Simulation summary

crystal	symmetry	theory	result
Co2Sb2PS	Pm	DFT-PBEsol	unit cell volume (Z = 1) 97.37 Å³
SnTe	R3m	rev-vdW-DF2	unit cell volume (hexagonal axes) 194.3 Å³; number of formula units Z 3